{"compound": "NbVFe2", "space_group": "P4/mmm", "method": "DFT (r2SCAN)", "interband ε2 (0.5 eV)": 69, "interband ε2 (0.75 eV)": 56, "interband ε2 (1 eV)": 44, "interband ε2 (1.25 eV)": 37, "interband ε2 (1.5 eV)": 28, "interband ε2 (2 eV)": 21}
{"compound": "ordered Ni3Sn0.5Ge0.5", "space_group": "P-6m2", "method": "DFT (r2SCAN)", "interband ε2 (3 eV)": 7.8, "interband ε2 (5 eV)": 11}
{"compound": "LaPd3Ga2", "space_group": "P6/mmm", "method": "DFT (r2SCAN)", "interband ε2 (0.5 eV)": 38, "interband ε2 (0.75 eV)": 26, "interband ε2 (1 eV)": 22, "interband ε2 (1.25 eV)": 24, "interband ε2 (1.5 eV)": 22, "interband ε2 (2 eV)": 14}
{"compound": "CaIrAl2", "space_group": "Cmcm", "method": "DFT (r2SCAN)", "interband ε2 (3 eV)": 8.8, "interband ε2 (5 eV)": 4.8}
{"compound": "Sr2AgGa", "space_group": "P4/mmm", "method": "DFT (r2SCAN)", "interband ε2 (0.5 eV)": 69, "interband ε2 (0.75 eV)": 30, "interband ε2 (1 eV)": 19, "interband ε2 (1.25 eV)": 11, "interband ε2 (1.5 eV)": 8.6, "interband ε2 (2 eV)": 11}
{"compound": "Sc4GeN2S", "space_group": "P-6m2", "method": "DFT (r2SCAN)", "interband ε2 (0.5 eV)": 15, "interband ε2 (0.75 eV)": 19, "interband ε2 (1 eV)": 21, "interband ε2 (1.25 eV)": 33, "interband ε2 (1.5 eV)": 15, "interband ε2 (2 eV)": 8.9}
{"compound": "BaPt", "space_group": "Cmcm", "method": "DFT (r2SCAN)", "interband ε2 (0.5 eV)": 19, "interband ε2 (0.75 eV)": 13, "interband ε2 (1 eV)": 13, "interband ε2 (1.25 eV)": 15, "interband ε2 (1.5 eV)": 18, "interband ε2 (2 eV)": 13}
{"compound": "ScRhAuZn", "space_group": "I-4m2", "method": "DFT (r2SCAN)", "interband ε2 (3 eV)": 15, "interband ε2 (5 eV)": 9.4}
{"compound": "ordered La2NBr0.5Cl0.5", "space_group": "P-6m2", "method": "DFT (r2SCAN)", "interband ε2 (3 eV)": 1.7, "interband ε2 (5 eV)": 5.8}
{"compound": "Hf2Pd9Cu", "space_group": "P4/mmm", "method": "DFT (r2SCAN)", "interband ε2 (0.5 eV)": 39, "interband ε2 (0.75 eV)": 38, "interband ε2 (1 eV)": 19, "interband ε2 (1.25 eV)": 15, "interband ε2 (1.5 eV)": 16, "interband ε2 (2 eV)": 28}
{"compound": "Nb3WB4", "space_group": "Pm", "method": "DFT (r2SCAN)", "interband ε2 (3 eV)": 15, "interband ε2 (5 eV)": 13}
{"compound": "La3Ir2Ge4", "space_group": "C2/m", "method": "DFT (r2SCAN)", "interband ε2 (0.5 eV)": 50, "interband ε2 (0.75 eV)": 31, "interband ε2 (1 eV)": 26, "interband ε2 (1.25 eV)": 23, "interband ε2 (1.5 eV)": 17, "interband ε2 (2 eV)": 12}
{"compound": "Mg2Pd3Au3", "space_group": "Pmmm", "method": "DFT (r2SCAN)", "interband ε2 (3 eV)": 9.4, "interband ε2 (5 eV)": 4.8}
{"compound": "Mg3Pd7Si4", "space_group": "C2/m", "method": "DFT (r2SCAN)", "interband ε2 (0.5 eV)": 61, "interband ε2 (0.75 eV)": 49, "interband ε2 (1 eV)": 44, "interband ε2 (1.25 eV)": 35, "interband ε2 (1.5 eV)": 26, "interband ε2 (2 eV)": 18}
{"compound": "Sc3Pt2Zn", "space_group": "P-3m1", "method": "DFT (r2SCAN)", "interband ε2 (0.5 eV)": 114, "interband ε2 (0.75 eV)": 50, "interband ε2 (1 eV)": 23, "interband ε2 (1.25 eV)": 13, "interband ε2 (1.5 eV)": 9.1, "interband ε2 (2 eV)": 6.1}
{"compound": "NbFeCoAl", "space_group": "F-43m", "method": "DFT (r2SCAN)", "interband ε2 (3 eV)": 24, "interband ε2 (5 eV)": 8.4}
{"compound": "Ac3SnN", "space_group": "Pm-3m", "method": "r2SCAN+rVV10", "interband ε2 (3 eV)": 9.8, "interband ε2 (5 eV)": 5.8}
{"compound": "ScHfAg", "space_group": "Cmcm", "method": "DFT (r2SCAN)", "interband ε2 (3 eV)": 13, "interband ε2 (5 eV)": 5.7}
{"compound": "LaYIr2B2N2", "space_group": "P4mm", "method": "DFT (r2SCAN)", "interband ε2 (3 eV)": 11, "interband ε2 (5 eV)": 8.9}
{"compound": "Fe2Ni2Cu", "space_group": "C2/m", "method": "DFT (r2SCAN)", "interband ε2 (0.5 eV)": 53, "interband ε2 (0.75 eV)": 29, "interband ε2 (1 eV)": 24, "interband ε2 (1.25 eV)": 20, "interband ε2 (1.5 eV)": 21, "interband ε2 (2 eV)": 21}
{"compound": "RbMnSe2", "space_group": "I-4m2", "method": "r2SCAN+rVV10", "interband ε2 (0.5 eV)": 20, "interband ε2 (0.75 eV)": 5.6, "interband ε2 (1 eV)": 3.1, "interband ε2 (1.25 eV)": 1.8, "interband ε2 (1.5 eV)": 1.3, "interband ε2 (2 eV)": 0.48}
{"compound": "Nb5IrPt4", "space_group": "P4/mmm", "method": "DFT (r2SCAN)", "interband ε2 (0.5 eV)": 51, "interband ε2 (0.75 eV)": 36, "interband ε2 (1 eV)": 31, "interband ε2 (1.25 eV)": 31, "interband ε2 (1.5 eV)": 36, "interband ε2 (2 eV)": 33}
{"compound": "SrLa4P5", "space_group": "Immm", "method": "r2SCAN+rVV10", "interband ε2 (0.5 eV)": 14, "interband ε2 (0.75 eV)": 4.5, "interband ε2 (1 eV)": 5.0, "interband ε2 (1.25 eV)": 6.5, "interband ε2 (1.5 eV)": 7.1, "interband ε2 (2 eV)": 5.7}
{"compound": "Ni6RuGa", "space_group": "Fmmm", "method": "DFT (r2SCAN)", "interband ε2 (3 eV)": 13, "interband ε2 (5 eV)": 5.8}
{"compound": "Zr4Ir3", "space_group": "R-3m", "method": "DFT (r2SCAN)", "interband ε2 (0.5 eV)": 33, "interband ε2 (0.75 eV)": 29, "interband ε2 (1 eV)": 26, "interband ε2 (1.25 eV)": 22, "interband ε2 (1.5 eV)": 24, "interband ε2 (2 eV)": 19}
{"compound": "BaAgO2", "space_group": "P4/mmm", "method": "DFT (r2SCAN)", "interband ε2 (0.5 eV)": 0.00, "interband ε2 (0.75 eV)": 0.02, "interband ε2 (1 eV)": 0.18, "interband ε2 (1.25 eV)": 0.58, "interband ε2 (1.5 eV)": 0.73, "interband ε2 (2 eV)": 0.80}
{"compound": "La4Ni2Zn3", "space_group": "C2/m", "method": "DFT (r2SCAN)", "interband ε2 (0.5 eV)": 103, "interband ε2 (0.75 eV)": 56, "interband ε2 (1 eV)": 41, "interband ε2 (1.25 eV)": 31, "interband ε2 (1.5 eV)": 27, "interband ε2 (2 eV)": 19}
{"compound": "CaYMgZn", "space_group": "P4mm", "method": "DFT (r2SCAN)", "interband ε2 (0.5 eV)": 73, "interband ε2 (0.75 eV)": 43, "interband ε2 (1 eV)": 26, "interband ε2 (1.25 eV)": 20, "interband ε2 (1.5 eV)": 15, "interband ε2 (2 eV)": 12}
{"compound": "Sc5ZrPd4", "space_group": "P4/mmm", "method": "DFT (r2SCAN)", "interband ε2 (0.5 eV)": 61, "interband ε2 (0.75 eV)": 40, "interband ε2 (1 eV)": 36, "interband ε2 (1.25 eV)": 20, "interband ε2 (1.5 eV)": 14, "interband ε2 (2 eV)": 9.4}
{"compound": "Ag3Zn4Ga", "space_group": "P4/mmm", "method": "DFT (r2SCAN)", "interband ε2 (0.5 eV)": 75, "interband ε2 (0.75 eV)": 44, "interband ε2 (1 eV)": 45, "interband ε2 (1.25 eV)": 37, "interband ε2 (1.5 eV)": 30, "interband ε2 (2 eV)": 15}
{"compound": "Nb3CoAl3Si2", "space_group": "P-62m", "method": "DFT (r2SCAN)", "interband ε2 (0.5 eV)": 38, "interband ε2 (0.75 eV)": 39, "interband ε2 (1 eV)": 38, "interband ε2 (1.25 eV)": 39, "interband ε2 (1.5 eV)": 36, "interband ε2 (2 eV)": 29}
{"compound": "La2Ag4ZnGa3", "space_group": "P-4m2", "method": "DFT (r2SCAN)", "interband ε2 (0.5 eV)": 92, "interband ε2 (0.75 eV)": 42, "interband ε2 (1 eV)": 29, "interband ε2 (1.25 eV)": 21, "interband ε2 (1.5 eV)": 17, "interband ε2 (2 eV)": 13}